Task: estimate the r2SCAN+U result for Sr2YGaCr2O7 (Ima2).
Answer: calculated energy gap of the non-polar reference 1.89 eV